Formula, Symmetry, Method, Result
copper manganese telluride (Cu3Mn3Te8), R-3m, DFT (r2SCAN), nearest neighbours (Cu–Te) 2.54 Å; nearest neighbours (Mn–Te) 2.74 Å
Sc3IrC4, Immm, DFT (r2SCAN), nearest neighbours (C–C) 1.45 Å; nearest neighbours (Ir–C) 2.16 Å; nearest neighbours (Sc–C) 2.33 Å